DFT results

| compound | space group | functional | result |
|---|---|---|---|
| monoclinic Y₂Ni₂Ga₃ | C2/m | GAM | volume of the conventional unit cell (Z = 2) 251.3 Å³ |
| monoclinic Ta₂Pt₂S₆TeSe | Cm | PET-OMAD-S (machine-learned potential) | volume of the conventional unit cell (24 atoms) 477.2 Å³ |
| Zn2BPN4 | I-4 | r2SCAN meta-GGA | volume of the conventional unit cell 143.0 Å³; number of atoms in the cell 16 |
| bcc elemental iron | Im3̄m | PET-OMat-S (machine-learned potential) | volume of the conventional unit cell (2 atoms) 22.77 Å³; volume per atom 11.39 Å³ |